With DFT (PBEsol), we obtain for NaCu2LaSb2 in P-3m1 a unit cell volume (6 atoms) of 138.9 Å³.
With DFT (PBE), we obtain for HfZr2NbO8 in Pmm2, No. 25 a unit cell volume of 135.7 Å³ and a number of atoms in the cell of 12.
Calculations on Ti2NbCN2 in I4/mmm, No. 139 with DFT (PBEsol) yield a unit cell volume of 119.2 Å³ and a number of formula units Z of 2.
With PET-OMat-S (machine-learned potential), we obtain for Cs2ZnH4 in I4/mmm a unit cell volume (Z = 2) of 271.2 Å³.
With MACE-MPA-0 (machine-learned potential), we obtain for Ta2Ru2IrCo3 in C2/m, No. 12 a unit cell volume of 219.5 Å³ and a number of formula units Z of 2.
With DFT (PBE), we obtain for BiAlO3 in R-3c, No. 167 a unit cell volume (hexagonal axes, 30 atoms) of 332.1 Å³.
Calculations on Rh2NbSn in I4/mmm with DFT (PBE) yield a unit cell volume of 131.4 Å³, a number of formula units Z of 2 and a volume per atom of 16.43 Å³.
With r2SCAN meta-GGA, we obtain for K3HS2O8 in C2/c a unit cell volume of 787.9 Å³ and a number of formula units Z of 4.
Calculations on AuGaTe2 in C2/m, No. 12 with r2SCAN meta-GGA yield a unit cell volume (8 atoms) of 194.7 Å³.
With r2SCAN meta-GGA, we obtain for Ni3In3Sn2 in Pm a unit cell volume of 151.1 Å³ and a number of atoms in the cell of 8.
With DFT (PBE), we obtain for MgCuO2 in I41/amd, No. 141 a unit cell volume of 157.2 Å³, a number of atoms in the cell of 16 and a volume per atom of 9.823 Å³.
Calculations on InAuSb2 in Cmmm, No. 65 with r2SCAN meta-GGA yield a unit cell volume (8 atoms) of 210.3 Å³.
With DFT (PBE), we obtain for Sc3CoC4 in Immm, No. 71 a unit cell volume of 177.9 Å³ and a number of atoms in the cell of 16.
With DFT (PBEsol), we obtain for ordered Hg0.5Zn0.5S in P2, No. 3 a unit cell volume of 237.6 Å³ and a number of atoms in the cell of 12.
With r2SCAN meta-GGA, we obtain for CuZn3O3 in P4/nmm, No. 129 a unit cell volume of 162.5 Å³ and a number of formula units Z of 2.
With vdW-DF-C09, we obtain for Na2ZnSiTe4 in I-4, No. 82 (remark: doubtful: it relaxed to a cell whose proportions differ from the given one's by over 8%) a unit cell volume of 491.7 Å³ and a number of formula units Z of 2.
Calculations on Be6SiC4 in P-4m2, No. 115 with r2SCAN meta-GGA yield a unit cell volume of 243.5 Å³ and a number of formula units Z of 3.
With r2SCAN meta-GGA, we obtain for La2O3 in R-3 a unit cell volume (hexagonal axes) of 566.5 Å³, a number of formula units Z of 6 and a volume per atom of 18.88 Å³.
Calculations on Mn9Co8NiAl18 in C2/m, No. 12 with r2SCAN meta-GGA yield a unit cell volume (Z = 2) of 896.4 Å³ and a volume per atom of 12.45 Å³.
With CHGNet 0.3.0 (machine-learned potential), we obtain for CaFe2ZrO6 in R3, No. 146 (remark: doubtful: it relaxed to a cell whose proportions differ from the given one's by over 8%) a unit cell volume (hexagonal axes) of 361.7 Å³ and a number of atoms in the cell of 30.
Calculations on SrNiZnAl2 in I4mm, No. 107 with r2SCAN-L yield a unit cell volume of 192.0 Å³ and a number of formula units Z of 2.
With r2SCANh, we obtain for Pd2MnSn in Fm-3m, No. 225 a unit cell volume (16 atoms) of 261.8 Å³.
Calculations on Cs2KSbBr6 in Fm-3m, No. 225 with r2SCAN meta-GGA yield a unit cell volume of 1642 Å³, a number of atoms in the cell of 40 and a volume per atom of 41.04 Å³.
With DFT (PBEsol), we obtain for Al3As2P in Cmc21, No. 36 a unit cell volume of 529.4 Å³ and a number of atoms in the cell of 24.